First-principles data

Ca2Zn15Ga2 (No. 166), isolated Al solute atom | r2SCAN (remark: it replaces Ga) | heat of solution at saturation: -0.03 eV | change of volume: -0.3 Å³ per solute atom
calcium ferrite-type SrSc2O4, Cl at the O position, 4c site (0.29, 0.25, 0.84) | r2SCAN with HSE06 band edges (remark: further charges may be stable) | zero phonon line (hole capture at charge 0): 4.62 eV | relaxation energy (hole capture at charge 0): 0.77 eV | mean phonon energy (hole capture at charge 0): 64 meV | lower bound on the Huang Rhys factor (hole capture at charge 0): 11.9 | classical barrier to nonradiative capture (hole capture at charge 0): 4.81 eV | emission peak if radiative (hole capture at charge 0): 3.85 eV
Rh2Si on top of Si(001) | r2SCAN | interface energy: 0.459 J/m²
CBr3F (No. 62) | mBEEF (remark: doubtful: it includes the strain energy of another functional's geometry) | formation energy: -0.5 eV/atom
LaMg3Pd2 (No. 191) | r2SCAN | absorption of a small sphere in water (400 to 700 nm): 28 μm²/μm³ | absorption of a small sphere in water (700 to 1350 nm): 4.1 μm²/μm³
zircon-type HfSiO4(110)/cubic TaN(100) interface | r2SCAN+rVV10 (remark: an idealized interface; this method failed its lab check) | inverse interface capacitance with relaxed ions: -0.4 m²/F | added equivalent oxide thickness with relaxed ions: -0.1 Å
FeCo6Zn (No. 187) | r2SCAN | permittivity at 633 nm (ε1): -5.9 | permittivity at 633 nm (ε2): 26
LaYTe3 (No. 63), Zr at the La position | r2SCAN+rVV10 with HSE06 band edges | transition level above valence band (+1/0): 0.55 eV | transition level below conduction band (+1/0): 0.02 eV
CaEuBr4 (No. 10) | r2SCAN+rVV10 | formation energy: -2.3 eV/atom
In2NpCl6 (P42/mnm) | r2SCAN+rVV10 | energy above hull: 150 meV/atom | cohesive energy: 3.65 eV/atom | density: 3.61 g/cm³ | formation energy with spin-orbit coupling: -1.636 eV/atom
BeGeB2P4 (No. 82) | r2SCAN | density: 3.29 g/cm³ | energy above competing phases: 85 meV/atom | cohesive energy: 4.53 eV/atom
orthorhombic CuGeO3 (Pmma) | r2SCAN+U+rVV10 | net magnetic moment: 0.0 μB/atom
(1 0 0)-oriented BaTm2CoO5 surface (No. 62), terminated by 2 O, with Tm beneath | r2SCAN+U | surface energy: 1.2 J/m2
Nb7Mo (No. 123) | HSE06 | formation energy: 0.0 eV/atom
TeOF2 (No. 29) | r2SCAN+rVV10 | field gradient Vzz (Te): -52.3 ×10²¹ V/m² | field gradient's asymmetry (Te): 0.19 | field gradient Vzz (O): 11.8 ×10²¹ V/m² | field gradient's asymmetry (O): 0.42 | quadrupole coupling size (O): 7.28 MHz | highest NQR line (O): 2.11 MHz
SrPd2As2 (P4/nmm) | r2SCAN | mean Bader charge (Sr): 1.44 e | mean Bader charge (Pd): -0.38 e | mean Bader charge (As): -0.34 e
Na3AuO2 (No. 136), positive charge carriers (holes) | HSE06 with spin–orbit coupling (remark: The holes are so heavy that they may hop rather than move in bands, which the calculation assumes) | Seebeck coefficient at 900 K (doping 1e+18 per cm³): 806 μV/K | Seebeck coefficient at 900 K (doping 1e+19 per cm³): 608 μV/K | Seebeck coefficient at 900 K (doping 1e+20 per cm³): 410 μV/K | Seebeck coefficient at 900 K (doping 1e+21 per cm³): 212 μV/K
Cr2Ti4O11 (No. 2) | HSE06 | calculated band gap: 2.8 eV
(0 3 1)-oriented Cu2GeTe3 surface (No. 44) | r2SCAN+rVV10 | surface energy: 0.5 J/m2
Cu4Si (No. 87) | HSE06 (remark: without LO-TO splitting) | highest zone-center phonon frequency: 260 cm-1
Mg2Ag2Al (No. 71) | r2SCAN | wavelength (dip in reflectance): 590 nm | reflectance (dip in reflectance): 58 %
Ti6Cr7 (No. 166) | r2SCAN | plasma frequency: 2.61 eV | rms Fermi velocity: 2.12 ×10⁵ m/s | resistivity times mean free path: 17.5 ×10⁻¹⁶ Ω m² | lowest plasma frequency: 2.00 eV | highest plasma frequency: 2.87 eV | resistivity times mean free path along best axis: 15.3 ×10⁻¹⁶ Ω m²
(1 0 0)-oriented anatase-type ZrO2 surface | r2SCAN | surface energy: 1.1 J/m2; vs observed: ZrO2 (amorphous): mean surface energy 0.7 J/m² (surface enthalpy, derived from calorimetric data)
CsGdMo2O8 (P2/c), at 600 K | r2SCAN | median speed (heat carriers along the worst direction): 0.96 km/s | median lifetime (heat carriers along the worst direction): 1.3 ps
Mo2W2Se7S (No. 8), -1.5% strain along the [001] axis, no transverse cell relaxation | rVV10 (remark: without LO-TO splitting) | highest zone-center phonon frequency: 388 cm-1
CdBe3Te4 (P-43m) | r2SCAN | calculated band gap: 2.3 eV
Sc4RhAgAu2 (No. 166) | r2SCAN | states at the Fermi level: 0.70 per eV per atom
MoFe2B4 (No. 71) | r2SCAN | interband ε2 (3 eV): 17 | interband ε2 (5 eV): 10
RbSrVS4 (No. 11) | r2SCAN+rVV10 shifted to the HSE06 gap | refractive index at 589 nm (at 32° from c): 2.44 | refractive index at 589 nm (at 14° from a): 2.56 | refractive index at 589 nm (along b): 2.59
Th3SbAs3 (No. 129) | r2SCAN+rVV10 | formation energy: -1.4 eV/atom
SrRh6SiP3 (No. 187) | r2SCAN | mean Bader basin volume (Sr): 15.1 Å³ | mean Bader basin volume (Rh): 15.3 Å³ | mean Bader basin volume (Si): 9.3 Å³ | mean Bader basin volume (P): 14.3 Å³
La2FePdO6 (No. 12) | r2SCAN+U | energy above hull: 51 meV/atom | density: 7.03 g/cm³